At the r2SCAN+rVV10 shifted to the HSE06 gap level, triclinic C22H18N2O4 (P-1) shows an E_onset (direct absorption, α = 1/μm) of 3.72 eV, a computed offset of the absorption onset above the band gap of 0.23 eV, an E_onset (direct absorption, α = 10/μm) of 3.90 eV, a direct-transition absorption coefficient α(589 nm) of 0.00 per μm and an ideal PCE at 0.5 μm absorber thickness (direct transitions only) of 0.4 %.

At the r2SCAN+U level, rhombohedral CrV6Sb3O24 (R3) shows a μ_Cr of 2.33 μ_B.

At the r2SCAN+rVV10 level, Au2ZrTe3 (C2/m) shows an average atomic basin volume of gold from Bader analysis of 24.4 Å3, an average atomic basin volume of zirconium from Bader analysis of 14.7 Å3 and an average atomic basin volume of tellurium from Bader analysis of 33.0 Å3.

At the r2SCAN+rVV10 shifted to the HSE06 gap level, Ba2ScGaSe5 (Cmc21) shows a computed offset of the absorption onset above the band gap of 0.12 eV, an E_onset (direct absorption, α = 10/μm) of 3.31 eV, a direct-transition absorption coefficient α(589 nm) of 0.35 per μm and an ideal PCE at 0.5 μm absorber thickness (direct transitions only) of 17.6 %.

According to r2SCAN with spin–orbit coupling, hole carriers in monoclinic HgCd2Te3 (Cc) (remark: The undoped crystal's own electrons and holes change the coefficient by 10 μV/K or more up to 10¹⁸ per cm³ at 600 K and up to 10¹⁹ at 900 K, and the second set's often at heavier doping and lower temperature too. Those values, of which some even have their sign reversed, hang on the gap, and on giving electrons and holes the same relaxation time. r2SCAN usually makes a gap too narrow. HSE06 gives these bands a gap of 0.72 eV) has a S (600 K, doping 1e+18 cm⁻³) of 372 μV/K, a S (600 K, doping 1e+19 cm⁻³) of 351 μV/K, a S (600 K, doping 1e+20 cm⁻³) of 170 μV/K and a S (600 K, doping 1e+21 cm⁻³) of 54 μV/K.

According to G₀W₀@r2SCAN, AlRhSe3 (R3m) (start: r²SCAN) has a lowest direct r2SCAN+G0W0 bandgap of 1.62 eV and a ΔE_g (direct minus fundamental, G0W0 from r²SCAN) of 0.15 eV.

According to LDA, a fluorine substitutional on oxygen in tetragonal CuO (P42/mmc) (12.5% F doping) has a DOS within ~0.4 eV of E_F of 0.597 states/eV per atom.

At the HSE06 level, rhombohedral BaGeF6 (R-3m) shows a computed smallest direct band-gap energy E_g,dir of 8.58 eV.

At the PBE0 level, an aluminum substitutional on indium paired with a magnesium substitutional on indium in bixbyite In2O3 shows an acceptor ionization energy (−/0) of 1.33 eV.

According to HSE06, a hafnium substitutional on germanium in amorphous Ge33.33O66.67 (site average) (remark: this method missed its lab check; a learned potential made the glass) has a vertical defect level above E_v, charge state +1 to 0 of 3.07 eV and an unrelaxed charge transition level, energy below E_CBM, +1 → 0 in the +1 geometry of 2.14 eV.

At the r2SCAN level, SrPtO3 (P63mc) shows a pressure coefficient of the band gap dE_g/dP of -9.7 meV/GPa, a computed V(dE_g/dV) of 0.62 eV, a computed slope of the minimum direct gap vs. ln(V/V_0) of -0.75 eV and a hydrostatic bulk modulus of 64.5 GPa.

At the r2SCAN+rVV10 level, hexagonal BaPdBi (P-6m2) shows a Bi 6p electron count per atom (filled states) of 4.1 and an E_F-referenced center of mass of the occupied Bi 6p partial DOS of -1.96 eV.